Compound, Symmetry, Method, Result
Mo, Fm-3m, r²SCAN, unit cell volume (4 atoms) 63.66 Å³
NaSnF2I, P21/m, r²SCAN, unit cell volume (10 atoms) 231.0 Å³
triclinic Ga4Al2AsP5, "P1, #1", r²SCAN, unit cell volume (12 atoms) 248.5 Å³
SnOS, P213, CHGNet 0.3.0 (machine-learned potential), unit cell volume (Z = 4) 194.3 Å³; volume per atom 16.20 Å³
rhombohedral BaCaF4, "R-3m, #166", PET-MAD-S 1.6 (machine-learned potential), "unit cell volume (hexagonal axes, 36 atoms) 598.5 Å³"
tetragonal LaIrPdSb2, "P4/nmm, #129", GGA-PBEsol, unit cell volume 218.5 Å³; number of atoms in the cell 10
FeCo3Ge, Cmcm, r²SCAN, unit cell volume 229.1 Å³; number of formula units Z 4
monoclinic Te4O4SeS3, "Cm, #8", r2SCAN+D3(BJ), unit cell volume 463.8 Å³; number of formula units Z 2; volume per atom 19.32 Å³
tetragonal Pd2NiSn, "P4/nmm, #129", vdW-DF-C09, unit cell volume 118.4 Å³; number of formula units Z 2
hexagonal HfAl4C4, "P63mc, #186", r²SCAN, unit cell volume 210.4 Å³; number of formula units Z 2
orthorhombic CaTaO2N, "Pmc21, #26", HSE, unit cell volume 245.2 Å³; number of atoms in the cell 20; volume per atom 12.26 Å³
hexagonal YScNi4Ga2, "P-6m2, #187", HISS+SOC, unit cell volume (Z = 1) 121.6 Å³
Cd2Pb2P3Sb, C2, LDA, unit cell volume 438.9 Å³; number of atoms in the cell 16
trigonal ScAlN2, "P3m1, #156", PET-OMAD-S (machine-learned potential), unit cell volume (4 atoms) 49.02 Å³
rhombohedral ScGaN2, "R-3m, #166", PET-MAD-S 1.6 (machine-learned potential), unit cell volume (hexagonal axes) 124.0 Å³; number of atoms in the cell 12; volume per atom 10.34 Å³
orthorhombic CrVO4, "Cmm2, #35", r2SCAN+U, unit cell volume 119.0 Å³; number of atoms in the cell 12